thoreaulite (SnTa<sub>2</sub>O<sub>6</sub>) was studied in HSE06, where its unit cell volume (Z = 4) equals 468.0 Å³.
Within r2SCAN, Cd<sub>4</sub>Hg<sub>2</sub>SSe<sub>5</sub> (P3m1, trigonal) is found to have a unit cell volume of 343.1 Å³ and a number of atoms in the cell of 12.